DFT results

## MgPRu₂ (space group Cmcm, #63)
MACE-MPA-0 (machine-learned potential) results
unit-cell volume: 229.7 Å³
number of formula units Z: 4

## C₂FeKN₂ (space group C2/m, #12)
DFT (r2SCAN) results
cell volume V: 193.8 Å³
number of atoms in the cell: 12
volume per atom: 16.15 Å³

## Cu₂HfMnS₄ (space group P2₁/c, #14)
r2SCAN+rVV10 results
volume of the conventional unit cell (Z = 4): 563.5 Å³

## Al₁₀MgO₁₆ (space group R3m, #160)
DFT (r2SCAN) results
conventional cell volume (hexagonal axes, Z = 3): 752.5 Å³